{"formula": "orthorhombic Pt3ZnSb2", "sg": "#63", "xc": "vdW-DF2", "mean atomic volume [Å3/atom]": 22}
{"formula": "tetragonal BaPt2In2", "sg": "#139", "xc": "DFT-r2SCAN", "bare intraband plasma frequency ħω_p [eV]": 4.61, "minimum unscreened plasma energy over polarizations [eV]": 3.58, "lowest plasmon excitation energy [eV]": 9.53, "localised surface plasmon Q factor (−ε1/ε2) for 633 nm light": 0.94, "solar absorptance αs (opaque) [%]": 37, "daylight transmission at 10 nm thickness [%]": 43}
{"formula": "P42/mnm RuO2(110) on Pa-3 RuTe2(100)", "xc": "r2SCAN+rVV10", "minimum interfacial distance [Å]": 2.09, "interface dipole barrier [eV]": 0.85}
{"formula": "AlSb(110) [F-43m] on top of CdSe(110) [F-43m]", "xc": "r2SCAN+rVV10 with dielectric-dependent hybrid r2SCAN band edges", "VBM of the film relative to the substrate [eV]": 1.36}
{"formula": "BaSrAl", "sg": "I4mm", "xc": "DFT-r2SCAN", "σ_abs/V for a small spherical nanoparticle in water at λ = 400–700 nm [μm²/μm³]": 36, "σ_abs/V for a small spherical nanoparticle in water at λ = 700–1350 nm [μm²/μm³]": 8.3}
{"formula": "Tl2CoF4", "sg": "C2/m", "xc": "r2SCAN+U", "Néel temperature [K]": 54, "magnetic transition temperature (MFA) [K]": 121, "asymptotic Curie temperature [K]": -125, "experiment": "Tl2CoF4 (I4/mmm): Néel temperature = 130 K"}
{"formula": "rhombohedral Sr7Zr(BO3)6", "sg": "#148", "case": "(11-20) face, O termination above a half layer of Sr and Sr, from the bulk band edges", "xc": "DFT-r2SCAN", "surface electron affinity [eV]": -0.3}
{"formula": "orthorhombic Tl2CeBr5", "sg": "#62", "case": "Tl(4f7/2) photoemission peak", "xc": "r2SCAN+U", "binding energy EB (E_VBM = 0) [eV]": 117.63}
{"formula": "CaIrGe2", "sg": "Cmcm", "case": "193Ir Mössbauer spectrum", "xc": "DFT-r2SCAN", "Ir IS vs. Ir metal [mm/s]": 0.32}
{"formula": "triclinic RbAu(SO4)2", "sg": "#2", "xc": "DFT-r2SCAN", "highest longitudinal-optic (LO) polar mode frequency [cm^-1]": 1326}
{"formula": "amorphous Y2O3", "case": "Mo on Y's site", "xc": "DFT-HSE06", "remark": "this method missed its lab check; a learned potential made the glass", "standard deviation over sites of the vertical charge transition level above the VBM, charge -1 to 0 [eV]": 0.56}
{"formula": "rhombohedral GST124", "sg": "#160", "xc": "r2SCAN+rVV10", "E above hull [meV/atom]": 17, "cohesive energy Ec [eV per atom]": 2.91, "density ρ [g/cm^3]": 6.23, "formation energy with SOC [eV per atom]": -0.088, "experiment": "GeSb2Te4 (phase not stated): formation enthalpy = -92 kJ/mol; GeSb2Te4 (stable, layered, R-3m): density = 6.467 g/cm³ (calculated from lattice parameters)"}
{"formula": "Im-3m W(110) on R-3c Al2O3(0001), fit 3", "xc": "r2SCAN+rVV10", "remark": "this method failed a lab check: work of separation", "work of separation [J m-2]": 1.36}
{"formula": "monoclinic ZrTeS4", "sg": "#10", "xc": "r2SCAN+rVV10", "bulk modulus B0 [GPa]": 35}
{"formula": "CuFeO(OH)F2", "sg": "P1", "xc": "r2SCAN+U+rVV10", "magnetic moment per atom [μB per atom]": 0.0}
{"formula": "rhombohedral Sr2Ca2Pd15", "sg": "#166", "xc": "DFT-r2SCAN", "interband ε2 at 3 eV": 9.4, "interband ε2 at 5 eV": 5.4}
{"formula": "tetragonal W4Cr", "sg": "#87", "xc": "DFT-HSE06", "density of states N(E) averaged over approximately EF ± 0.2 eV [states/eV per atom]": 0.348, "VRH shear modulus G [GPa]": 161.1, "E_Hill [GPa]": 413.6, "single-crystal elastic constant C11 [GPa]": 539.8, "single-crystal elastic constant C12 [GPa]": 220.3, "single-crystal elastic constant C13 [GPa]": 195.9}
{"formula": "La3BeAlS7", "sg": "P63", "case": "Ni on Al's site", "xc": "r2SCAN with HSE06 band edges", "ZPL position for hole capture by a center of charge -3 [eV]": 2.02, "Franck–Condon shift for hole capture at charge -3 [eV]": 0.66, "PL peak position for radiative hole capture by the -3 charge state [eV]": 1.36, "emission FWHM at room temperature for hole capture in charge state -3 [eV]": 0.45}
{"formula": "Cs3PmEr2S6", "sg": "C2/m", "xc": "r2SCAN+rVV10", "avg. Bader charge (Cs) [e]": 0.79, "avg. Bader charge (Pm) [e]": 1.96, "avg. Bader charge (Er) [e]": 1.98, "avg. Bader charge (S) [e]": -1.38}
{"formula": "Ga(010)/AlN(10−10) (wurtzite type)", "xc": "r2SCAN+rVV10 with HSE06 band edges", "n-type Schottky barrier [eV]": 2.57}
{"formula": "trigonal BiCrTeO6", "sg": "#163", "xc": "r2SCAN+U", "maximum spin moment within an atomic sphere [Bohr magnetons]": 2.42}
{"formula": "Na2Ca3Br6Cl2", "sg": "R-3m", "xc": "r2SCAN+rVV10", "E above hull [meV/atom]": 26, "cohesive energy Ec [eV per atom]": 3.81, "density ρ [g/cm^3]": 2.89}
{"formula": "rhombohedral Sr4IrO6", "sg": "#167", "case": "O(1s) photoemission peak, reference: IrO2, in space group 136", "xc": "DFT-r2SCAN", "initial-state shift [eV]": -1.92}
{"formula": "tetragonal Fr2NiH4", "sg": "#136", "xc": "DFT-r2SCAN", "mean Bader basin volume V_Bader of Fr [Å^3]": 44.7, "mean Bader basin volume V_Bader of Ni [Å^3]": 20.1, "mean Bader basin volume V_Bader of H [Å^3]": 11.3}